NiIrF₆ (P3̄1c)
functional: r²SCAN
NN Ir–F separation: 1.95 Å
NN Ni–F separation: 1.99 Å

Ta₃C (Pmmn)
functional: r²SCAN
NN Ta–C separation: 2.12 Å

MnPd₄Pt₄ (I4/mmm)
functional: r²SCAN
d_NN(Pt–Pt): 2.72 Å
NN Mn–Pd separation: 2.74 Å

Rb₂Am₃O₆ (C2/m)
functional: r²SCAN
NN Am–O separation: 2.28 Å
NN Rb–O separation: 3.00 Å

BaSrZrSnO₆ (F4̄3m)
functional: r²SCAN
NN Sn–O separation: 2.05 Å
NN Zr–O separation: 2.08 Å
NN Ba–O separation: 2.92 Å
NN Sr–O separation: 2.92 Å

Sc₄NiIn₁₂ (Im3̄m)
functional: r²SCAN
NN Ni–In separation: 2.50 Å
d_NN(In–In): 3.06 Å
NN Sc–In separation: 3.22 Å

CaIn₂Ge₂ (P3̄m1)
functional: r²SCAN
NN In–Ge separation: 2.71 Å
NN Ca–Ge separation: 3.11 Å

SrEu(OH)₂Br₂ (Cm)
functional: r²SCAN
NN O–H separation: 0.96 Å
NN Eu–O separation: 2.44 Å
NN Sr–O separation: 2.45 Å
NN H–Br separation: 2.89 Å

Ti₄ZnGe₇ (I4̄m2)
functional: r²SCAN
d_NN(Ge–Ge): 2.59 Å
NN Zn–Ge separation: 2.59 Å
NN Ti–Ge separation: 2.61 Å

C8H12N2O2 (P21/c)
functional: r2SCAN+rVV10
NN C–H separation: 1.09 Å
NN O–N separation: 1.29 Å
NN C–N separation: 1.37 Å

Tl₄Dy₃BiS₈ (R3̄m)
functional: r2SCAN+rVV10
NN Dy–S separation: 2.75 Å
NN Bi–S separation: 2.81 Å
NN Tl–S separation: 3.16 Å

C₇H₈N₂S (P2₁/c)
functional: r2SCAN+rVV10
NN H–N separation: 1.03 Å
NN C–H separation: 1.08 Å
NN C–N separation: 1.30 Å
d_NN(C–C): 1.37 Å
NN C–S separation: 1.71 Å

Cs₂Cd₃Br₈ (C2/m)
functional: r2SCAN+rVV10
NN Cd–Br separation: 2.74 Å
NN Cs–Br separation: 3.50 Å

RbTl(SH)2 (I4/m)
functional: r²SCAN
NN H–S separation: 1.35 Å
NN Tl–S separation: 3.18 Å
NN Rb–S separation: 3.39 Å

Li₂AgRuCl₈ (P2/m)
functional: r²SCAN
NN Ru–Cl separation: 2.32 Å
NN Ag–Cl separation: 2.43 Å
NN Li–Cl separation: 2.43 Å

ScHf₃Al₈ (P3m1)
functional: r²SCAN
d_NN(Al–Al): 2.56 Å
NN Hf–Al separation: 3.07 Å
NN Sc–Al separation: 3.08 Å

Li₄RaBi₂ (R3̄m)
functional: r2SCAN+rVV10
NN Li–Bi separation: 2.84 Å
NN Ra–Bi separation: 3.74 Å

Lu₃Ir (Pnma)
functional: r²SCAN
NN Lu–Ir separation: 2.69 Å

Mn₂V₃W(PO₄)₆ (P1)
functional: r2SCAN+U
NN P–O separation: 1.49 Å
NN V–O separation: 1.92 Å
NN W–O separation: 1.92 Å
NN Mn–O separation: 2.17 Å

FePt₄Au (P4/mmm)
functional: r²SCAN
NN Fe–Pt separation: 2.65 Å
d_NN(Au–Au): 2.76 Å
d_NN(Pt–Pt): 2.76 Å

LaRh₂Si₂ (P4/nmm)
functional: r²SCAN
NN Rh–Si separation: 2.44 Å
NN La–Rh separation: 3.20 Å

Mg2Rh4Si3 (Cmce)
functional: r²SCAN
NN Rh–Si separation: 2.32 Å
NN Mg–Rh separation: 2.77 Å

SnAs₃Te₆ (P2₁/m)
functional: r2SCAN+rVV10
NN As–Te separation: 2.63 Å
NN Sn–Te separation: 2.94 Å

BaRhV2O8 (P-3)
functional: r²SCAN
NN V–O separation: 1.65 Å
NN Rh–O separation: 1.96 Å
NN Ba–O separation: 2.91 Å

GaCrTaO6 (P42nm)
functional: r2SCAN+U
NN Cr–O separation: 1.90 Å
NN Ta–O separation: 1.95 Å
NN Ga–O separation: 1.96 Å

C₁₈H₈Cl₂CuI₂N₂O₂ (P2₁/c)
functional: r2SCAN+rVV10
NN C–I separation: 2.08 Å

Cd₂TeSe (P3m1)
functional: r2SCAN+rVV10
NN Cd–Se separation: 2.64 Å
NN Cd–Te separation: 2.78 Å

Au₂GeV₂Se₄ (P2₁/c)
functional: r2SCAN+rVV10
NN V–Se separation: 2.46 Å
NN Au–Ge separation: 2.59 Å

La₃MgAg (Cmcm)
functional: r²SCAN
NN La–Mg separation: 3.32 Å
NN La–Ag separation: 3.34 Å

CaCu5Al7 (Imm2)
functional: r²SCAN
NN Cu–Al separation: 2.50 Å
d_NN(Cu–Cu): 2.53 Å
d_NN(Al–Al): 2.63 Å
NN Ca–Al separation: 2.98 Å

K₃Ta(O₂)₄ (I4̄2m)
functional: r²SCAN
d_NN(O–O): 1.49 Å
NN Ta–O separation: 2.00 Å
NN K–O separation: 2.67 Å

Hf₂Ni₃Cu₂ (C2/m)
functional: r²SCAN
d_NN(Ni–Ni): 2.38 Å
NN Ni–Cu separation: 2.42 Å
NN Hf–Ni separation: 2.54 Å